| Crystal | Symmetry | System | Method | Remark | Result | experiment |
|---|---|---|---|---|---|---|
| Ru<sub>2</sub>RhAg | #47 | - | PBEsol | - | density 12.08 g/cm³; mean distance to the nearest neighbour 2.589 Å; lattice constant a 2.666 Å; lattice constant b 3.894 Å; lattice constant c 5.468 Å; mean distance from the Rh site to its 12 nearest neighbours 2.682 Å | - |
| BiMg30O32 | P4/mmm | - | r²SCAN | - | density 3.95 g/cm³; energy above competing phases 53 meV/atom; cohesive energy 5.12 eV/atom | - |
| Ba<sub>5</sub>Hg | #12 | - | r²SCAN | - | density 4.41 g/cm³; cohesive energy 1.98 eV/atom; states at Fermi level 0.96 per eV per atom | - |
| amorphous yttrium aluminum silicon oxide (Y<sub>0.42</sub>Al<sub>0.32</sub>Si<sub>0.26</sub>O<sub>1.63</sub>) | - | - | a learned potential | - | density 3.837 g/cm³; number density 76.590 atoms/nm³; mean coordination of the cations 5.224 | - |
| MgNb<sub>2</sub>O<sub>4</sub> | #57 | - | r²SCAN | - | density 5.73 g/cm³ | - |
| Mg<sub>4</sub>Zr<sub>13</sub>O<sub>30</sub> | #1 | - | r²SCAN | - | density 5.40 g/cm³; energy above competing phases 51 meV/atom; cohesive energy 7.08 eV/atom | - |
| amorphous Se-Si-Ga (14 at.% Si and 6 at.% Ga, balance Se) | - | - | a learned potential | - | density 3.775 g/cm³; number density 31.884 atoms/nm³; mean coordination 2.420 | - |
| pyrite-type SiN<sub>2</sub> | - | +2.4% axial strain in the [001] direction | HSE06 | - | density 4.246 g/cm³; mean distance to the nearest neighbour 1.599 Å; shortest distance from N to its first shell of neighbours 1.459 Å; longest distance from N to its first shell of neighbours 1.459 Å; mean transverse strain -0.351 % | - |
| SnGa<sub>4</sub>O<sub>7</sub> | #7 | - | r²SCAN | - | density 4.987 g/cm³; mean distance to the nearest neighbour 1.863 Å; lattice constant a 6.402 Å; lattice constant b 5.327 Å; lattice constant c 10.37 Å; β of the conventional cell 106.3 ° | - |
| Sn<sub>5</sub>Sb<sub>6</sub> | #65 | - | r²SCAN | - | density 6.89 g/cm³; energy above competing phases 70 meV/atom; cohesive energy 2.82 eV/atom; states at Fermi level 0.49 per eV per atom | - |
| amorphous As-Ge-Te-Se (28 at.% Ge, 24 at.% Te and 7 at.% Se, balance As) | - | - | r2SCAN+rVV10 | a learned potential made the glass | density 5.137 g/cm³; Young's modulus 30.050 GPa; mean coordination 2.977; mean bond length 2.544 Å; formation energy 0.067 eV/atom | - |
| hafnium(IV) telluride | #227 | - | r2SCAN+rVV10 | - | density 7.72 g/cm³; energy above competing phases 21 meV/atom; cohesive energy 4.86 eV/atom; states at Fermi level 0.05 per eV per atom | - |
| Mn<sub>6</sub>FeCo | #123 | - | r²SCAN | - | density 7.24 g/cm³ | - |
| Ni4Ga3Sn2 | I4/mmm | - | PBEsol | - | density 8.63 g/cm³; energy above competing phases 98 meV/atom; states at Fermi level 0.46 per eV per atom | - |
| Sr<sub>2</sub>Rh<sub>12</sub>Sn<sub>7</sub> | #174 | - | PBEsol | - | density 9.74 g/cm³; energy above competing phases 46 meV/atom; states at Fermi level 0.63 per eV per atom | - |
| Zr<sub>2</sub>TeSe<sub>6</sub> | #12 | - | r2SCAN+rVV10 | - | density 5.346 g/cm³; mean distance to the nearest neighbour 2.704 Å; lattice constant a 16.91 Å; lattice constant b 3.836 Å; lattice constant c 7.704 Å; β of the conventional cell 102.9 ° | - |
| Sr<sub>2</sub>AgGa<sub>4</sub>Al<sub>3</sub> | #115 | - | r²SCAN | - | density 5.00 g/cm³ | - |
| manganese monoxide | #205 | - | r2SCAN+U | - | density 4.89 g/cm³; energy above competing phases 101 meV/atom | MnO (manganosite, cubic, Fm-3m): density 5.37 g/cm³ |
| Mo<sub>2</sub>NiPt | #25 | 3/3 SL | r²SCAN | - | density 13.12 g/cm³; mean distance to the nearest neighbour 2.630 Å; lattice constant a 2.685 Å; lattice constant b 13.03 Å; lattice constant c 4.836 Å; mean distance from Pt to its 12 nearest neighbours 2.739 Å | - |
| Mg<sub>2</sub>In<sub>6</sub>Sn | #69 | - | r2SCAN+rVV10 | - | density 6.47 g/cm³; cohesive energy 2.59 eV/atom; states at Fermi level 0.412 per eV per atom | - |
| Ca2CuGe2 | C2/m | - | r2SCAN+rVV10 | - | density 4.58 g/cm³; energy above competing phases 6 meV/atom; cohesive energy 3.96 eV/atom; states at Fermi level 0.31 per eV per atom | - |
| moganite (silicon dioxide) | #15 | - | r²SCAN | - | density 2.63 g/cm³; energy above competing phases -388 meV/atom; cohesive energy 6.47 eV/atom | SiO2 (hexagonal quartz-like): density 2.65 g/cm³; SiO2 (phase not stated): cohesive energy 433 kcal/mol |
| Sc<sub>2</sub>Ru<sub>2</sub>In | #127 | - | r²SCAN | - | density 7.48 g/cm³; energy above competing phases 128 meV/atom; cohesive energy 5.02 eV/atom; states at Fermi level 0.53 per eV per atom | - |
| La2MgTiO6 | P21/c | - | r²SCAN | - | density 6.07 g/cm³; energy above competing phases -29 meV/atom; cohesive energy 6.69 eV/atom | - |
| αII-vanadium oxyphosphate | - | - | r²SCAN | - | density 3.37 g/cm³; energy above competing phases -73 meV/atom; cohesive energy 5.61 eV/atom | - |
| amorphous aluminum strontium silicon oxide (Al<sub>0.54</sub>Sr<sub>0.29</sub>Si<sub>0.17</sub>O<sub>1.44</sub>) | - | - | a learned potential | - | density 3.268 g/cm³; number density 70.864 atoms/nm³; mean coordination of the cations 4.921 | - |
| amorphous Hf59Ta41 oxide | - | - | r2SCAN+rVV10 | a learned potential made the glass | density 8.658 g/cm³; Young's modulus 127.392 GPa; mean coordination of the cations 6.115; mean bond length 2.056 Å; formation energy -3.422 eV/atom | - |
| nitrate of potash | #155 | - | PBEsol | - | density 1.958 g/cm³; mean distance to the nearest neighbour 1.552 Å; lattice constant a 5.516 Å; lattice constant c 9.760 Å; mean distance from the K site to its 6 nearest neighbours 2.726 Å | KNO3 (α, orthorhombic, G0_2, Pnma): density 2.109 g/cm³ |
| LaYSeP | #160 | - | r²SCAN | - | density 5.449 g/cm³; mean distance to the nearest neighbour 2.885 Å; lattice constant a 4.147 Å; lattice constant c 20.74 Å; mean distance from the P site to its 6 nearest neighbours 2.880 Å | - |
| amorphous S-Ge-Te (21 at.% Ge and 14 at.% Te, balance S) | - | - | r2SCAN+rVV10 | a learned potential made the glass | density 3.08 g/cm³ | - |
| Zr<sub>3</sub>FeCo<sub>8</sub> | #160 | - | r²SCAN | - | density 8.29 g/cm³; energy above competing phases 54 meV/atom; cohesive energy 5.12 eV/atom; states at Fermi level 0.67 per eV per atom | - |
| NiSn<sub>3</sub> | #64 | - | r²SCAN | - | density 8.09 g/cm³; cohesive energy 3.63 eV/atom; states at Fermi level 0.359 per eV per atom | - |